## rhombohedral YInSeS in R3m, for T = 300 K
r2SCAN+rVV10 results
κ_lat (a axis): 1.1 W m⁻¹ K⁻¹
phonon thermal conductivity along b: 1.1 W m⁻¹ K⁻¹
phonon thermal conductivity parallel to c: 0.47 W m⁻¹ K⁻¹

## rhombohedral CsTlO2 in R-3m
DFT-PBEsol results
remark: without LO-TO splitting
top zone-centre optical mode: 399 cm^-1

## (100) monoclinic Ag2GaAl6 surface in C2/m, 4.2 Å thin film
DFT-HSE06 results
remark: doubtful
electronic density of states near the Fermi level (within about 0.2 eV): 0.494 states/eV per atom

## tetragonal Cu2InAlTe4 in I-42m, Ni on the Cu site
r2SCAN+rVV10 with HSE06 band edges results
remark: further charges may be stable
zero-phonon line for electron capture in charge state +1: 0.78 eV
relaxation energy for electron capture in charge state +1: 0.08 eV
PL peak position for radiative electron capture by the +1 charge state: 0.70 eV
full width at half maximum of the emission band at 300 K for electron capture at charge +1: 0.16 eV

## rhombohedral KCN in R3m, pressurized to 20 GPa
DFT-HSE06 results
volumetric strain: -34.13 %

## monolayer WTe2 stacked on monolayer MoSi2N4
r2SCAN+rVV10 with HSE06 band edges results
Ec(WTe2) - Ec(MoSi2N4): 0.051 eV

## monoclinic BaCaTiF7 in P21/c
r2SCAN+U results
energy separation to the next valence band of the same spin: 0.00 eV

## tetragonal TaNiIr2 in I-4m2
HSE12s results
minimum optical phonon frequency ω_min at the Γ point (imaginary modes negative): 68.06 cm^-1

## hexagonal CsNdO2 in P63/mmc
DFT-r2SCAN results
effective mass of electrons: 0.52 m0

## MnP-type RhAs
DFT-r2SCAN results
Rh rms displacement from equilibrium along a, ⟨u_a²⟩^(1/2), at 298 K: 0.073 Å
root-mean-square displacement of rhodium atoms along b at 298 K: 0.083 Å
square root of the c-axis mean-square displacement (MSD) of Rh at 298 K: 0.071 Å
As rms displacement from equilibrium along a, ⟨u_a²⟩^(1/2), at 298 K: 0.071 Å
root-mean-square displacement of arsenic atoms along b at 298 K: 0.069 Å
square root of the c-axis mean-square displacement (MSD) of As at 298 K: 0.069 Å

## amorphous Nb50Hf25La25 oxide
r2SCAN+rVV10 results
remark: a learned potential made the glass
isochoric specific heat capacity from harmonic phonons at 100 K: 0.163 J g⁻¹ K⁻¹
isochoric specific heat capacity from harmonic phonons at 150 K: 0.240 J g⁻¹ K⁻¹
isochoric specific heat capacity from harmonic phonons at 200 K: 0.298 J g⁻¹ K⁻¹
isochoric specific heat capacity from harmonic phonons at 250 K: 0.341 J g⁻¹ K⁻¹
isochoric specific heat capacity from harmonic phonons at 300 K: 0.372 J g⁻¹ K⁻¹
isochoric specific heat capacity from harmonic phonons at 400 K: 0.413 J g⁻¹ K⁻¹

## monoclinic C10H16O5 in P21
r2SCAN+rVV10 results
formation enthalpy: -0.40 eV per atom

## wurtzite AlN in P63mc, Be on the Al site
DFT-HSE06 results
remark: shallow levels aren't counted
highest stable charge state q_max: 0 e
lowest stable charge state q_min: -1 e

## tetragonal MgZnSn2As4 in I-4, C on the As site
DD-RSH-CAM results
acceptor level (0/−) above Ev: 0.02 eV
acceptor level (0/−) below Ec: 1.09 eV

## tetragonal Na2Sr2Zn in I4/mmm
DFT-r2SCAN results
reflectivity (450 nm): 60 %
reflectivity (550 nm): 74 %
reflectivity (633 nm): 78 %
reflectivity (650 nm): 78 %

## Fe0.25Zn0.75Ta2O6 in P42/mnm, randomly mixed alloy
r2SCAN+U results
mixing enthalpy: 0.1 meV per atom
regular solution parameter Ω: 0.004 eV per shared site
mass per unit volume: 8.35 g/cc
V/V_Vegard − 1: 0.0 %

## triclinic Ca(PF6)F in P-1
DFT-r2SCAN results
pressure coefficient of the band gap dE_g/dP: 72.8 meV/GPa
calculated volumetric deformation potential of the energy gap: -3.01 eV
calculated aV (lowest direct gap): -3.03 eV
bulk modulus under hydrostatic loading: 41.4 GPa

## NiAs-type MgTe in P63/mmc, Sm on the Mg site, optimal growth conditions for forming the defect
r2SCAN+rVV10 with HSE06 band edges results
charge-state +1 formation energy (EF at the VB maximum): -1.01 eV
charge-state 0 formation energy (EF at the VB maximum): 0.48 eV

## cubic YZn(111)/rhombohedral Bi2Te3(0001) interface
r2SCAN+rVV10 results
minimum atom–atom distance between film and substrate: 3.03 Å

## orthorhombic MgZnF4 in Pnc2
DFT-r2SCAN results
bulk modulus divided by modulus of rigidity: 2.44
longitudinal speed of sound: 6.28 km/s
sound velocity vT (shear mode): 3.23 km/s
average elastic wave velocity vm: 3.62 km/s
Debye temperature θD: 484 K
minimum lattice thermal conductivity: 1.4 W m⁻¹ K⁻¹

## orthorhombic SrCaZnAsP in Cmc21
DFT-r2SCAN results
Kurtz–Perry effective second-harmonic generation coefficient dKP: 6.64 pm/V
maximum SHG coefficient d for parallel pump and harmonic polarizations: 12.4 pm/V
Miller's delta: 0.015 pm/V

## K8OBr3Cl3 in R-3m
r2SCAN+rVV10 results
formation energy relative to the convex hull: 22 meV per atom
cohesive energy (E_coh): 3.17 eV per atom
mass per unit volume: 2.21 g/cc

## rhombohedral Li4Y3AsS8 in R-3m
DFT-r2SCAN results
electron effective mass in the ab plane: 0.45 m0
me* along c: 0.70 m0

## hexagonal CaLaNi4Ge2 in P-6m2
DFT-r2SCAN results
ρλ along the worst axis: 53.0 ×10⁻¹⁶ Ω m²

## Mn4Pd15Au in P4/mmm
DFT-r2SCAN results
Mn-projected spin moment magnitude from a calculation with spin-orbit coupling: 4.18 Bohr magnetons

## NaGaSn in P63/mmc
DFT-PBEsol results
volume: 27.1 Å³/atom

## trigonal Mg2Ga2Se2S3 in P-3m1
r2SCAN+rVV10 and r2SCAN results
conduction-band Fröhlich electron–phonon coupling constant: 0.648
polaron binding energy E_pol (electron): 25 meV
m*_pol (electron): 0.21 m0
valence-band Fröhlich constant: 2.36
hole polaron binding energy: 96 meV

## rhombohedral RaSrSTe in R3m
DFT-r2SCAN results
a-axis length: 4.686 Å
lattice parameter c: 23.26 Å
mass per unit volume: 5.329 g/cc
mean NN distance: 3.238 Å
min. Sr–1NN distance: 3.162 Å
longest Sr–X distance (X = first-shell neighbor): 3.325 Å

## tetragonal InGa5Al in P4/mmm
DFT-r2SCAN results
Ga–Al nearest-neighbor distance: 2.86 Å
first-neighbor distance r(Ga–Ga): 2.86 Å
In–Ga nearest-neighbor distance: 2.95 Å

## La7Ti4OsO21 in P-3c1
r2SCAN+U results
formation enthalpy: -3.45 eV per atom

## C6N6Te3 in P21/m
r2SCAN+D3(BJ) results
hole effective mass (harmonic mean over directions): 0.543 m0

## orthorhombic Sr2MgSb2 in Cmc21, Sb vacancy, on the 4a site, fractional coordinates 0, 0.44, 0.79
r2SCAN+rVV10 with HSE06 band edges results
zero-phonon line for electron capture in charge state +2: 0.90 eV
relaxation energy for electron capture in charge state +2: 0.31 eV
mean phonon energy of the q → q − 1 electron-capture transition with q = +2: 17 meV
Huang–Rhys factor S (lower bound, electron capture, q = +2): 18.3
classical electron capture barrier ΔEb (initial charge +2): 0.27 eV
PL peak position for radiative electron capture by the +2 charge state: 0.59 eV